AsSbSeTe₂ (#12) was studied in r2SCAN+D3(BJ), where its average As-site bond length (6 nearest neighbors) equals 2.863 angstrom.